DFT results

r2SCAN+rVV10 with HSE06 band edges predicts that P63/mmc BN(0001) on P63/m Sr3GaN3(0001) has a VBO (BN − Sr3GaN3) of -2.99 eV and a CBO (BN − Sr3GaN3) of 1.11 eV.

r2SCAN+rVV10 gives cubic Si(110) on B3 BeTe(110) a VBO (Si − BeTe) of 0.20 eV.